We ran r2SCAN meta-GGA on Y2PtS (Cmcm) (remark: metallic, and in good metals electrons carry most of the heat) and found that its bulk over shear modulus is 2.17, its longitudinal sound speed is 4.57 km/s, its transverse sound speed is 2.44 km/s, its mean sound speed is 2.73 km/s, its Debye temperature is 290 K and its minimum lattice thermal conductivity is 0.67 W/(m K).